DFT results

Task: estimate the r²SCAN, against HSE06's band edges result for Al incorporated on the Ge sublattice (Al_Ge) in K2NiF4-type calcium orthogermanate [I4/mmm, No. 139].
Answer: defect acceptor level above the valence band edge 1.13 eV and deepest defect level measured from the nearest band edge 1.13 eV

Q: What does a hydrogen-like model (on r²SCAN's band mass) give for a Cu vacancy defect (Vac_Cu) in Ba3Sr6Mg6Cu6As4P8 [C2/m, No. 12] (remark: a hydrogen-like estimate)?
A: The defect acceptor level above the valence band edge is 0.02 eV and the deepest defect level measured from the nearest band edge is 0.02 eV.

Q: What does r²SCAN+rVV10, against HSE06's band edges give for Na incorporated on the Cd sublattice (Na_Cd) in ordered Mg0.8Cd0.2Se [P3m1, No. 156]?
A: The defect acceptor level above the valence band edge is 0.59 eV and the deepest defect level measured from the nearest band edge is 0.59 eV.

Q: What does r²SCAN, against HSE06's band edges give for In on Ti's site in Sr4Ti3O10 [I4/mmm]?
A: The defect acceptor level above the valence band edge is 0.48 eV and the deepest defect level measured from the nearest band edge is 0.48 eV.